Q: What does r2SCAN meta-GGA give for Cs3Cd2PaO6 (P-3m1)?
A: The theoretical min. direct gap (incl. SOC) is 2.35 eV.

Q: What does r2SCAN meta-GGA give for Sc4CTe2S (P2/m)?
A: The CIELAB lightness L* is 63, the CIELAB a* is 1, the yellowness (b*) is -2 and the chroma (C*ab) is 2.

Task: estimate the r²SCAN with HSE06's shift result for amorphous Zr21.9Hf8.7Ba4.2O65.3 (remark: a learned potential made the glass).
Answer: theoretical Tauc bandgap Eg 5.173 eV and refractive index at 633 nm 2.099

Q: What does r²SCAN+rVV10 give for C20H36NiS8 (P-1)?
A: The elastic stiffness constant C44 is 3.4 GPa, the elastic stiffness constant C55 is 4.5 GPa, the elastic stiffness constant C66 is 15.3 GPa, the elastic stiffness constant C14 is 1.4 GPa, the elastic stiffness constant C15 is 0.5 GPa and the elastic stiffness constant C16 is 9.8 GPa.

Task: estimate the r²SCAN+rVV10 result for Ba2MgAs2 (Cmc2_1).
Answer: ΔE_hull 0.0 meV per atom, atomisation energy per atom 3.75 eV atom⁻¹ and ρ_calc 4.62 g/cm3

Q: What does r2SCAN meta-GGA give for BaCuF5 (Immm)?
A: The mean Ba Bader volume is 22.9 Å³, the mean Cu Bader volume is 7.6 Å³ and the mean F Bader volume is 13.1 Å³.

Task: estimate the r²SCAN+U result for NiPdF6 (R-3).
Answer: bulk modulus B0 50 GPa

Q: What does SevenNet-l3i5 (machine-learned potential) give for BaMg2LaCu (P4/mmm)?
A: The ΔEf is 0.08 eV atom⁻¹.